First-principles data

Task: estimate the r²SCAN result for Zr2Ru3In (P4/mmm).
Answer: average DOS within approximately ±0.4 eV of the Fermi level 0.379 states/eV per atom

Q: What does r2SCAN with HSE06 band edges give for the AlAs (001)/Ti interface (remark: this method failed a lab check: a barrier's change between two contacts on one III–V crystal; this method failed a lab check: a barrier's change between two nitrides or other such compounds on Si or Ge)?
A: The n-type Schottky barrier is 0.76 eV and the p-type Schottky barrier is 1.23 eV.